Within SevenNet-0 (machine-learned potential), TaSr2RbO5 (Immm) is found to have a unit cell volume of 297.1 Å³ and a number of atoms in the cell of 18.
Within r2SCAN+U, Al15Cu8SiO32 (C2/m) is found to have a cell volume V of 1046 Å³, a number of atoms in the cell of 112 and a volume per atom of 9.340 Å³.
RuSrBa2O6 (R-3) was studied in MACE-MPA-0 (machine-learned potential), where its conventional cell volume (hexagonal axes) equals 484.1 Å³ and its number of atoms in the cell equals 30.
Hf4SiC2Sb (P-6m2) was studied in r2SCAN meta-GGA, where its unit-cell volume equals 130.8 Å³ and its number of formula units Z equals 1.